According to r2SCAN + SOC, electrons in hexagonal BaMgSiO₄ (space group P6₃, #173) has a peak thermoelectric power factor per relaxation time at 300 K of 2.9 ×10¹⁰ W/(m K² s), a peak thermoelectric power factor per relaxation time at 600 K of 8.6 ×10¹⁰ W/(m K² s) and a peak thermoelectric power factor per relaxation time at 900 K of 15 ×10¹⁰ W/(m K² s).
At the HSE06 + SOC level, electrons in orthorhombic LaMg₂NbN₄ (space group Pmn2₁, #31) shows a largest ratio of power factor to scattering time at 300 K with a thermopower of at least 100 μV/K in magnitude of 3.5 ×10¹⁰ W/(m K² s) and a largest ratio of power factor to scattering time at 600 K with a thermopower of at least 100 μV/K in magnitude of 9.4 ×10¹⁰ W/(m K² s).
At the r2SCAN + SOC level, holes in tetragonal Cs₂HgPdCl₆ (space group I4/mmm, #139) (remark: The undoped crystal's own electrons and holes change the coefficient by 10 μV/K or more up to 10¹⁸ per cm³ at 900 K, and the second set's often at heavier doping and lower temperature too. Those values hang on the gap, and on giving electrons and holes the same relaxation time. r2SCAN usually makes a gap too narrow. HSE06 gives these bands a gap of 2.15 eV) shows a largest ratio of power factor to scattering time at 300 K with a thermopower of at least 100 μV/K in magnitude of 12 ×10¹⁰ W/(m K² s).
At the r2SCAN + SOC level, holes in rhombohedral NaSr₃TaO₆ (space group R3̄c, #167) shows a peak thermoelectric power factor per relaxation time at 300 K of 13 ×10¹⁰ W/(m K² s), a peak thermoelectric power factor per relaxation time at 600 K of 17 ×10¹⁰ W/(m K² s) and a peak thermoelectric power factor per relaxation time at 900 K of 17 ×10¹⁰ W/(m K² s).
At the HSE06 + SOC level, electrons in orthorhombic Ga₂Te₃ (space group Imm2, #44) shows a largest ratio of power factor to scattering time at 300 K with a thermopower of at least 100 μV/K in magnitude of 14 ×10¹⁰ W/(m K² s) and a largest ratio of power factor to scattering time at 600 K with a thermopower of at least 100 μV/K in magnitude of 50 ×10¹⁰ W/(m K² s).
At the HSE06 + SOC level, electrons in tetragonal AgHg₂AlTe₄ (space group I4̄2m, #121) shows a largest ratio of power factor to scattering time at 300 K with a thermopower of at least 100 μV/K in magnitude of 1.0 ×10¹⁰ W/(m K² s), a largest ratio of power factor to scattering time at 600 K with a thermopower of at least 100 μV/K in magnitude of 2.8 ×10¹⁰ W/(m K² s) and a largest ratio of power factor to scattering time at 900 K with a thermopower of at least 100 μV/K in magnitude of 14 ×10¹⁰ W/(m K² s).
At the r2SCAN + SOC level, holes in Cs2B12H12 (space group Fm-3) (remark: The holes are so heavy that they may hop rather than move in bands, which the calculation assumes) shows a peak thermoelectric power factor per relaxation time at 300 K of 5.0 ×10¹⁰ W/(m K² s), a peak thermoelectric power factor per relaxation time at 600 K of 8.4 ×10¹⁰ W/(m K² s) and a peak thermoelectric power factor per relaxation time at 900 K of 9.8 ×10¹⁰ W/(m K² s).
According to r2SCAN + SOC, electrons in orthorhombic ordered Mg₀.₅Zn₀.₅O (space group Pmc2₁, #26) has a peak thermoelectric power factor per relaxation time at 300 K of 2.3 ×10¹⁰ W/(m K² s), a peak thermoelectric power factor per relaxation time at 600 K of 6.3 ×10¹⁰ W/(m K² s) and a peak thermoelectric power factor per relaxation time at 900 K of 11 ×10¹⁰ W/(m K² s).
According to HSE06 + SOC, electrons in CuPt-ordered Ga₀.₅Al₀.₅As (space group R3m, #160) has a peak thermoelectric power factor per relaxation time at 300 K of 13 ×10¹⁰ W/(m K² s), a peak thermoelectric power factor per relaxation time at 600 K of 48 ×10¹⁰ W/(m K² s) and a peak thermoelectric power factor per relaxation time at 900 K of 95 ×10¹⁰ W/(m K² s).
At the HSE06 + SOC level, electrons in tetragonal Y₂Cu₂O₂TeSe (space group P4mm, #99) shows a largest ratio of power factor to scattering time at 300 K with a thermopower of at least 100 μV/K in magnitude of 2.4 ×10¹⁰ W/(m K² s) and a largest ratio of power factor to scattering time at 600 K with a thermopower of at least 100 μV/K in magnitude of 24 ×10¹⁰ W/(m K² s).
According to r2SCAN + SOC, electrons in Cu3TaTe2Se2 (space group Cmm2) (remark: The undoped crystal's own electrons and holes change the coefficient by 10 μV/K or more up to 10¹⁸ per cm³ at 900 K, and the second set's often at heavier doping and lower temperature too. Those values hang on the gap, and on giving electrons and holes the same relaxation time. r2SCAN usually makes a gap too narrow. HSE06 gives these bands a gap of 1.73 eV) has a peak thermoelectric power factor per relaxation time at 300 K of 14 ×10¹⁰ W/(m K² s), a peak thermoelectric power factor per relaxation time at 600 K of 28 ×10¹⁰ W/(m K² s) and a peak thermoelectric power factor per relaxation time at 900 K of 34 ×10¹⁰ W/(m K² s).
At the r2SCAN + SOC level, electrons in tetragonal NaZnP (space group P4/nmm, #129) shows a peak thermoelectric power factor per relaxation time at 300 K of 6.1 ×10¹⁰ W/(m K² s), a peak thermoelectric power factor per relaxation time at 600 K of 15 ×10¹⁰ W/(m K² s) and a peak thermoelectric power factor per relaxation time at 900 K of 46 ×10¹⁰ W/(m K² s).
At the r2SCAN + SOC level, holes in orthorhombic CdSnSbAs (space group I2₁2₁2₁, #24) (remark: The undoped crystal's own electrons and holes change the coefficient by 10 μV/K or more up to 10¹⁹ per cm³ at 300 K, up to 10¹⁹ at 600 K and up to 10²⁰ at 900 K, and the second set's often at heavier doping and lower temperature too. Those values, of which some even have their sign reversed, hang on the gap, and on giving electrons and holes the same relaxation time. r2SCAN usually makes a gap too narrow. HSE06 gives these bands a gap of 0.01 eV) shows a peak thermoelectric power factor per relaxation time at 300 K of 5.1 ×10¹⁰ W/(m K² s), a peak thermoelectric power factor per relaxation time at 600 K of 20 ×10¹⁰ W/(m K² s) and a peak thermoelectric power factor per relaxation time at 900 K of 39 ×10¹⁰ W/(m K² s).
At the r2SCAN + SOC level, holes in rocksalt CsF shows a peak thermoelectric power factor per relaxation time at 300 K of 38 ×10¹⁰ W/(m K² s), a peak thermoelectric power factor per relaxation time at 600 K of 75 ×10¹⁰ W/(m K² s) and a peak thermoelectric power factor per relaxation time at 900 K of 97 ×10¹⁰ W/(m K² s).
At the r2SCAN + SOC level, holes in tetragonal AgZn₂AlSe₄ (space group I4̄2m, #121) shows a largest ratio of power factor to scattering time at 300 K with a thermopower of at least 100 μV/K in magnitude of 10 ×10¹⁰ W/(m K² s).
According to HSE06 + SOC, electrons in orthorhombic BaSrGe (space group Pnma, #62) has a largest ratio of power factor to scattering time at 600 K with a thermopower of at least 100 μV/K in magnitude of 6.1 ×10¹⁰ W/(m K² s) and a largest ratio of power factor to scattering time at 900 K with a thermopower of at least 100 μV/K in magnitude of 12 ×10¹⁰ W/(m K² s).